With r²SCAN, we obtain for Al3CoY2 (R-3m, rhombohedral) an ε″ (interband, 0.5 eV) of 71, an ε″ (interband, 0.75 eV) of 51, an ε″ (interband, 1 eV) of 36, an ε″ (interband, 1.25 eV) of 30, an ε″ (interband, 1.5 eV) of 23 and an ε″ (interband, 2 eV) of 18.

Calculations on GaPdSb (P42/mmc, tetragonal) with r²SCAN yield an ε″ (interband, 3 eV) of 9.3 and an ε″ (interband, 5 eV) of 8.0.

With r²SCAN, we obtain for Mg2RhZr (P4mm, tetragonal) an ε″ (interband, 3 eV) of 17 and an ε″ (interband, 5 eV) of 7.2.

With r²SCAN, we obtain for Cu6GeZn8 (R-3, rhombohedral) an ε″ (interband, 0.5 eV) of 141, an ε″ (interband, 0.75 eV) of 50, an ε″ (interband, 1 eV) of 29, an ε″ (interband, 1.25 eV) of 25, an ε″ (interband, 1.5 eV) of 24 and an ε″ (interband, 2 eV) of 18.